Computed values

SrNiSi2 (R3m, rhombohedral)
functional: HSE03
DOS within ~0.2 eV of E_F: 0.268 states/eV per atom
mean carrier speed at the Fermi energy: 5.403 10⁵ m/s